DFT results

Crystal, Functional, Interfacial energy γ [J m-2]
Zr2Ga on AlN(0001), r2SCAN, 1.53
Re2P/c-BN(001), r2SCAN, 4.78
AuGa2/GaAs(100), r2SCAN, 0.686
TaNi2/CdS(0001), r2SCAN, 0.86
Sc3Si5/BAs(110), r2SCAN, 0.13
Sc2Sb/ZnO(000-1), r2SCAN, -5.16
NiGe/Si(100), r2SCAN, 0.811
PtSn2/InP(110), r2SCAN, 0.77